Computed values

According to r2SCAN, Bi2PdLa (#129) has a unit-cell volume of 221.0 Å³ and a number of atoms in the cell of 8.

At the r²SCAN0 level, 2H-AlCuO2 (#194) shows a conventional cell volume of 78.16 Å³ and a number of atoms in the cell of 8.

According to GFN1-xTB (tight binding), MoNbS3 (#11) has a cell volume of 171.8 Å³ and a number of atoms in the cell of 10.

According to HSE06+D3, ZnCd2O3 (#164) has a cell volume V of 69.36 Å³, a number of atoms in the cell of 6 and a volume per atom of 11.56 Å³.

According to r2SCAN, Cu2Be (#139) has a unit cell volume (Z = 2) of 61.00 Å³ and a volume per atom of 10.17 Å³.

According to r2SCAN, AlPtLa (#109) has a unit cell volume (Z = 4) of 285.6 Å³.

According to SCAN+rVV10, Mo2VZr2 (#166) has a conventional cell volume (hexagonal axes) of 259.0 Å³ and a number of formula units Z of 3.

At the RPBE+D3 level, ordered InGa0.5Al0.5O3 (#187) shows a volume of the conventional unit cell (10 atoms) of 116.5 Å³ and a volume per atom of 11.65 Å³.

At the r2SCAN level, AlPt5 (#65) shows a unit cell volume (Z = 2) of 179.2 Å³ and a volume per atom of 14.93 Å³.

At the r2SCAN level, Zr4YN4 (#12) shows a unit-cell volume of 251.8 Å³ and a number of atoms in the cell of 18.

At the r2SCAN level, RhFe7 (#123) shows a cell volume V (Z = 1) of 97.52 Å³.

At the r2SCAN level, Bi2La3Te (#71) shows a unit cell volume of 432.4 Å³ and a number of atoms in the cell of 12.

At the r2SCAN level, Ni2CeSi2 (#139) shows a unit-cell volume (10 atoms) of 153.7 Å³ and a volume per atom of 15.37 Å³.

According to PBEsol, BiCo3Li2O8 (#166) has a cell volume (hexagonal axes) of 435.6 Å³, a number of formula units Z of 3 and a volume per atom of 10.37 Å³.

At the r2SCAN level, Bi2Au3Mg8 (#65) shows a unit cell volume of 598.0 Å³ and a number of atoms in the cell of 26.

At the PBE+D3(BJ) level, WNbS3Se (#8) shows a volume of the unit cell of 220.8 Å³ and a number of formula units Z of 2.

According to PBEsol, CdSn4Se2Te3 (#160) has a volume of the conventional unit cell (hexagonal axes) of 848.0 Å³ and a number of atoms in the cell of 30.

At the HSE06 level, Li2MgTiSe4 (P2/m) shows a conventional cell volume (8 atoms) of 154.3 Å³ and a volume per atom of 19.28 Å³.

According to CHGNet 0.3.0+D3(BJ) (machine-learned potential), RuLaBa2O6 (#148) has a cell volume V (hexagonal axes) of 474.9 Å³ and a number of atoms in the cell of 30.

According to r2SCAN, Mo6ZrAl2Cs2O24 (#2) has a unit-cell volume (35 atoms) of 583.1 Å³.

At the PBEsol level, CsKS (P4/nmm) shows a unit-cell volume (6 atoms) of 206.0 Å³ and a volume per atom of 34.33 Å³.

At the PBE level, IrLaSi (#198) shows a volume of the unit cell of 265.7 Å³, a number of atoms in the cell of 12 and a volume per atom of 22.14 Å³.

According to r2SCAN, HfSrO3 (#63) has a cell volume (20 atoms) of 269.6 Å³ and a volume per atom of 13.48 Å³.

At the r2SCAN level, Mg2PtSi2 (P4/mbm) shows a unit cell volume (Z = 2) of 167.2 Å³.

According to mBEEF, Sn2VTiO8 (#71) has a unit cell volume (Z = 2) of 268.4 Å³.

At the LDA level, TiTcSi (P-62m) shows a volume of the unit cell (Z = 3) of 123.2 Å³ and a volume per atom of 13.69 Å³.

At the r2SCAN level, Ag2Y3La (#123) shows a cell volume V of 166.9 Å³, a number of atoms in the cell of 6 and a volume per atom of 27.82 Å³.

At the r²SCAN+D3 level, B20 AlPt (#198) shows a conventional cell volume of 114.4 Å³ and a number of atoms in the cell of 8.

According to r2SCAN, AlNiYSi (#36) has a unit-cell volume (Z = 4) of 269.4 Å³.

At the RPBE level, fcc Cs shows a volume of the conventional unit cell of 528.6 Å³ and a number of atoms in the cell of 4.

At the r2SCAN level, Ga12Co6Ca (#166) shows a unit-cell volume (hexagonal axes, 57 atoms) of 855.6 Å³ and a volume per atom of 15.01 Å³.

According to r²SCAN+rVV10, PtSn2Se6 (#164) has a unit-cell volume (9 atoms) of 221.6 Å³ and a volume per atom of 24.63 Å³.